Computed values

Ti7Nb3Ga3Sb3 (space group P-62m) was studied in DFT-r2SCAN, where its Ti 3d orbital occupancy per atom equals 3.0, its titanium 3d band centre (filled states only, Fermi level at zero) equals -1.50 eV, its Nb 4d orbital occupancy per atom equals 4.4, its niobium 4d band centre (filled states only, Fermi level at zero) equals -1.80 eV, its Ga 4s orbital occupancy per atom equals 1.2 and its gallium 4s band centre (filled states only, Fermi level at zero) equals -6.71 eV.